Calculated properties

Task: estimate the r²SCAN result for Hf2Pt3Zn in P4mm.
Answer: plasma frequency 4.01 eV, rms Fermi velocity 5.93 ×10⁵ m/s, resistivity times mean free path 18.9 ×10⁻¹⁶ Ω m², lowest plasma frequency 2.89 eV, highest plasma frequency 4.46 eV and resistivity times mean free path along best axis 15.2 ×10⁻¹⁶ Ω m²

Task: estimate the r²SCAN result for LaMgPd2 in Pmmn.
Answer: plasma frequency 4.05 eV, rms Fermi velocity 5.72 ×10⁵ m/s, resistivity times mean free path 18.1 ×10⁻¹⁶ Ω m², lowest plasma frequency 1.98 eV, highest plasma frequency 4.97 eV and resistivity times mean free path along best axis 12.5 ×10⁻¹⁶ Ω m²